* LiCrMo2O8 (space group P1), element: Li: r2SCAN+U energy above rivals once emptied of Li 95 meV per atom
* Li2MgB2 (space group R-3m): r2SCAN+rVV10 net moment 0.00 μB/atom
* SrRhPt2Si2 (space group Cmmm): r²SCAN energy of formation -0.94 eV/atom
* LaAlGe (space group I41md), (110) surface plane: r²SCAN work function 3.50 eV